Calculated properties

Ti2WNi (Fm-3m) | r²SCAN | near-Fermi-level density of states (DOS, window half-width ≈ 0.2 eV) 0.442 states/eV per atom | avg. Fermi velocity v$_{F}$ 3.217 10⁵ m/s | direction-averaged ω$_{p}$ 3.280 eV | direction-averaged ρλ 18.10 10⁻¹⁶ Ω m²
rhombohedral Cu$_{2}$TeCl$_{6}$ (R-3, No. 148) | r²SCAN+D4 (remark: doubtful) | directional harmonic mean hole mass ⟨1/m$_{h}$*⟩⁻¹ 3.793 m0
monoclinic InPdBa$_{6}$ (C2/m, No. 12) | r²SCAN+rVV10 | plasma energy 1.59 eV | rms Fermi velocity ⟨v_F²⟩^(1/2) 2.54 ×10⁵ m/s | λ × ρ$_{0}$ 53.8 ×10⁻¹⁶ Ω m² | ħω_p,min 1.40 eV | ω$_{p}$,max 1.80 eV | product of bulk resistivity and mean free path (ρ$_{0λ}$) along the optimal axis 43.2 ×10⁻¹⁶ Ω m²
(101) triclinic C$_{14}$H$_{28}$CoN$_{2}$O$_{12}$ surface (P-1, No. 2), terminated by H (out of 3 H) over H (out of C$_{2}$H), O (out of C$_{2}$O), H$_{3}$O$_{2}$ (out of H$_{5}$NO$_{2}$) and HO, from the bulk band edges | r²SCAN+U+rVV10 | E$_{vac}$ − E$_{VBM}$ 6.22 eV